First-principles data

1. Mg$_2$AgIn$_8$ (P4/mmm, #123): r²SCAN absorption cross section per particle volume (C$_{abs}$/V) for a small sphere immersed in water, 400 to 700 nm 4.7 μm²/μm³, absorption cross section per particle volume (C$_{abs}$/V) for a small sphere immersed in water, 700 to 1350 nm 1.3 μm²/μm³
2. Sc8C3OS4 (R-3m): r²SCAN absorption cross section per particle volume (C$_{abs}$/V) for a small sphere immersed in water, 400 to 700 nm 11 μm²/μm³, absorption cross section per particle volume (C$_{abs}$/V) for a small sphere immersed in water, 700 to 1350 nm 14 μm²/μm³